| Compound | Space group | Functional | Result |
|---|---|---|---|
| O8P2SrTe | P2_1/c | DFT-r2SCAN | modulus of rigidity (G) 43.6 GPa; Young's modulus 107 GPa; Poisson's ratio (μ) 0.23; density 4.23 g/cm3; incompressibility K 64.0 GPa; universal anisotropy index A^U 0.38 |
| Mg2SnSiN4 | I-42m | DFT-r2SCAN | m*_DOS (electrons) 0.26 m_0; conduction band effective density of states N_c at 300 K 3.3e+18 per cm³; spacing of the two lowest CBs 1.01 eV; effective hole mass 1.5 m_0; density-of-states mass m_d* for holes 4.3 m_0; N_v at 300 K 2.2e+20 per cm³ |
| Ni6Zn2B (nickel zinc boride) | Fm-3m | DFT-r2SCAN | nickel site moment 0.10 μB |
| Fe2P3S | Pm | DFT-r2SCAN | C11 381 GPa; C12 127 GPa; C13 63.7 GPa; C22 214 GPa; C23 41.3 GPa; C33 449 GPa |